Calculated properties

rhombohedral SrMg₂Zn₉ [R3̄m] was studied in r2SCAN, where its interband ε2 (3 eV) equals 12 and its interband ε2 (5 eV) equals 2.6.
Within r2SCAN, tetragonal Ca₂Pd₄AuAs₃ [P4̄m2] is found to have an interband ε2 (3 eV) of 7.3 and an interband ε2 (5 eV) of 5.9.
rhombohedral Sc₃AuN [R3̄c] was studied in r2SCAN, where its interband ε2 (3 eV) equals 10 and its interband ε2 (5 eV) equals 8.8.
Ba3Zn3Al [Cmcm] was studied in r2SCAN, where its interband ε2 (0.5 eV) equals 72, its interband ε2 (0.75 eV) equals 51, its interband ε2 (1 eV) equals 38, its interband ε2 (1.25 eV) equals 29, its interband ε2 (1.5 eV) equals 22 and its interband ε2 (2 eV) equals 14.
BaSrLa2Ir [P4/mmm] was studied in r2SCAN, where its interband ε2 (3 eV) equals 8.4 and its interband ε2 (5 eV) equals 3.7.
tetragonal TaPt₉Cu₂ [P4/mmm] was studied in r2SCAN, where its interband ε2 (3 eV) equals 14 and its interband ε2 (5 eV) equals 6.9.
Within r2SCAN, tetragonal La₂Cu₃AuSn₄ [P4̄m2] is found to have an interband ε2 (0.5 eV) of 70, an interband ε2 (0.75 eV) of 32, an interband ε2 (1 eV) of 21, an interband ε2 (1.25 eV) of 20, an interband ε2 (1.5 eV) of 18 and an interband ε2 (2 eV) of 20.
tetragonal MgTiIn₂ [P4/mmm] was studied in r2SCAN, where its interband ε2 (3 eV) equals 23 and its interband ε2 (5 eV) equals 4.3.
Within r2SCAN, orthorhombic CaRhGa₂ [Pnma] is found to have an interband ε2 (3 eV) of 13 and an interband ε2 (5 eV) of 6.4.
orthorhombic Sr₂ZnP [Amm2] was studied in r²SCAN+rVV10, where its interband ε2 (0.5 eV) equals 4.1, its interband ε2 (0.75 eV) equals 4.7, its interband ε2 (1 eV) equals 5.3, its interband ε2 (1.25 eV) equals 3.8, its interband ε2 (1.5 eV) equals 4.5 and its interband ε2 (2 eV) equals 9.3.
Within r2SCAN, hexagonal Ta₂NiGa₃ [P6₃/mmc] is found to have an interband ε2 (0.5 eV) of 48, an interband ε2 (0.75 eV) of 52, an interband ε2 (1 eV) of 43, an interband ε2 (1.25 eV) of 29, an interband ε2 (1.5 eV) of 21 and an interband ε2 (2 eV) of 19.
Ca2Pt4Ga3Si [P-4m2] was studied in r2SCAN, where its interband ε2 (3 eV) equals 6.8 and its interband ε2 (5 eV) equals 6.4.
trigonal LiCu₂Se₂ [P3̄m1] was studied in r2SCAN, where its interband ε2 (0.5 eV) equals 30, its interband ε2 (0.75 eV) equals 15, its interband ε2 (1 eV) equals 9.0, its interband ε2 (1.25 eV) equals 4.2, its interband ε2 (1.5 eV) equals 2.2 and its interband ε2 (2 eV) equals 1.2.
Within r2SCAN, orthorhombic FeCo₅ [Cmmm] is found to have an interband ε2 (3 eV) of 18 and an interband ε2 (5 eV) of 4.3.
orthorhombic La₃Ni₂Si₂ [Immm] was studied in r2SCAN, where its interband ε2 (3 eV) equals 10 and its interband ε2 (5 eV) equals 7.2.
Within r2SCAN, LaAg4Zn8 [I4/mmm] is found to have an interband ε2 (3 eV) of 8.3 and an interband ε2 (5 eV) of 5.5.
PtAu4 [I4/m] was studied in r2SCAN, where its interband ε2 (3 eV) equals 10 and its interband ε2 (5 eV) equals 5.0.
Within r2SCAN, monoclinic Ta₅Mo [P2/m] is found to have an interband ε2 (0.5 eV) of 134, an interband ε2 (0.75 eV) of 54, an interband ε2 (1 eV) of 23, an interband ε2 (1.25 eV) of 14, an interband ε2 (1.5 eV) of 12 and an interband ε2 (2 eV) of 15.
tetragonal LaPt₂As₂ [P4/nmm] was studied in r2SCAN, where its interband ε2 (0.5 eV) equals 42, its interband ε2 (0.75 eV) equals 43, its interband ε2 (1 eV) equals 35, its interband ε2 (1.25 eV) equals 21, its interband ε2 (1.5 eV) equals 14 and its interband ε2 (2 eV) equals 15.
Within r2SCAN, orthorhombic La₆In₅Al [Immm] is found to have an interband ε2 (0.5 eV) of 12, an interband ε2 (0.75 eV) of 32, an interband ε2 (1 eV) of 54, an interband ε2 (1.25 eV) of 47, an interband ε2 (1.5 eV) of 36 and an interband ε2 (2 eV) of 21.
Within r2SCAN, MgZr4Se8 [C2/m] is found to have an interband ε2 (3 eV) of 3.9 and an interband ε2 (5 eV) of 11.
Nb5Rh4Cu [P4/mmm] was studied in r2SCAN, where its interband ε2 (3 eV) equals 20 and its interband ε2 (5 eV) equals 14.
La2Pt4Si3Sb [P-4m2] was studied in r2SCAN, where its interband ε2 (3 eV) equals 8.8 and its interband ε2 (5 eV) equals 8.6.
Within r2SCAN, tetragonal Sc₅CuIn₄ [P4/mmm] is found to have an interband ε2 (3 eV) of 12 and an interband ε2 (5 eV) of 11.